rhombohedral Tl3Sc3ZrTe8 (R-3m, no. 166) was studied in r²SCAN+rVV10, where its electrons per atom (filled shells, Tl 6s) equals 1.9, its band centre from the valence band top (filled shells, Tl 6s) equals -5.59 eV, its electrons per atom (filled shells, Tl 6p) equals 1.1, its electrons per atom (filled shells, Sc 3d) equals 1.7, its band centre from the valence band top (filled shells, Sc 3d) equals -2.79 eV and its electrons per atom (filled shells, Zr 4d) equals 2.7.
Within r²SCAN shifted to the HSE06 gap, tetragonal Cs2RbCdH5 (I4/mcm, no. 140) is found to have a refractive index at long wavelengths of 1.74, an electronic permittivity of 3.02, a refractive index at 589 nm of 1.79, a birefringence at long wavelengths of 0.014, a birefringence at 589 nm of 0.019 and a Abbe number of 20.